Simulation summary

## Ca2AuN(011) (space group Cmcm)
r2SCAN meta-GGA results
surface energy per unit area: 0.78 J/m²

## MnGaTaO6 (space group P42nm)
r2SCAN+U results
principal EFG component Vzz at the Mn site: -0.53 ×10²¹ V/m²
EFG asymmetry parameter η at the Mn site: 0.13
absolute value of eQV_zz/h at the manganese nucleus: 4.23 MHz
max. NQR freq. (Mn): 1.26 MHz
principal EFG component Vzz at the Ga site: -1.57 ×10²¹ V/m²
EFG asymmetry parameter η at the Ga site: 0.31

## ZrCoNiGa (space group F-43m)
r2SCAN meta-GGA results
optical reflectivity R at 450 nm: 40 %
optical reflectivity R at 550 nm: 52 %
optical reflectivity R at 633 nm: 59 %
optical reflectivity R at 650 nm: 58 %

## Cs3Rb2UO6 (space group C2/m)
r2SCAN meta-GGA results
free-carrier plasma frequency: 0.25 eV
rms electron group velocity at EF: 0.62 ×10⁵ m/s
λ × ρ0: 527 ×10⁻¹⁶ Ω m²
smallest principal plasma frequency: 0.20 eV
max. plasma freq.: 0.30 eV
product of resistivity and electron mean free path along the most favourable axis: 394 ×10⁻¹⁶ Ω m²

## Ca3In2As4 (space group Pnnm), holes
HSE06 + spin-orbit coupling results
peak relaxation-time-normalized power factor at 600 K with S at least 100 μV K⁻¹ in absolute value: 7.1 ×10¹⁰ W/(m K² s)
peak relaxation-time-normalized power factor at 900 K with S at least 100 μV K⁻¹ in absolute value: 15 ×10¹⁰ W/(m K² s)

## SnNb2O6 (space group C2/c), -3.6% uniaxial strain along [100]
DFT (PBEsol) results
static dielectric constant κ: 60.8

## BaPt2Ga3 (space group Cmcm)
r2SCAN meta-GGA results
CIE 1976 lightness: 79
redness (a*): -3
b* value: 6
C* value in CIELAB color space: 7

## AgZn3Ga4 (space group C2/m)
r2SCAN meta-GGA results
width of the energy range where the principal components of Re ε differ in sign: 0.00 eV
interband ε2 averaged over 800–2500 nm: 79

## HfZr2Fe2Pd2As4 (space group Pm)
r2SCAN meta-GGA results
DOS at the Fermi level (SOC included): 0.18 per eV per atom

## La2Sc4Si3O2 (space group I4/mmm)
r2SCAN meta-GGA results
DOS at the Fermi level: 0.33 per eV per atom

## Ga3PO7 (space group R3m)
r2SCAN meta-GGA results
lowest q = 0 optical phonon frequency ν_opt (minus sign if imaginary): 66.87 1/cm
Tr(κL)/3 at room temperature: 7.536 W m-1 K-1

## EuRh2Ge2 (space group I4/mmm)
r2SCAN meta-GGA results
partial DOS of Eu 5d states at EF per eV and Eu atom: 0.36
partial DOS of Eu 4f states at EF per eV and Eu atom: 0.88
partial DOS of Rh 4d states at EF per eV and Rh atom: 0.31
partial DOS of Ge 4s states at EF per eV and Ge atom: 0.028
partial DOS of Ge 4p states at EF per eV and Ge atom: 0.21